Simulation summary

According to DFT-LDA, the barium calcium tin oxide BaCaSn3O8 (space group Cm) (remark: doubtful: it includes the strain energy of another functional's geometry) has a formation energy of -2.48 eV/atom.
According to DFT (r2SCAN), intermetallic Y4CoCu3 (space group P4/mmm) has a formation energy of -0.19 eV/atom.
According to r2SCAN+U, TiRbP2O7 (space group P21/c) has a formation energy of -2.77 eV/atom.
At the DFT (PBEsol) level, SrCd2O3 (space group P-3m1) shows a formation energy of -1.64 eV/atom.
According to optB88-vdW, Cs2H2FCl3 (space group Fmm2) has a formation energy of -1.91 eV/atom.
At the DFT-LDA level, the vanadium tungsten boride VWB4 (space group Pmma) (superlattice with 2/2 periodicity) (remark: doubtful: it includes the strain energy of another functional's geometry) shows a formation energy of -0.45 eV/atom.
At the DFT (r2SCAN) level, the iron cobalt germanide Fe14CoGe (space group Cmmm) shows a formation energy of -0.05 eV/atom.
At the DFT (r2SCAN) level, intermetallic Tm2Co2Al (space group Immm) shows a formation energy of -0.35 eV/atom.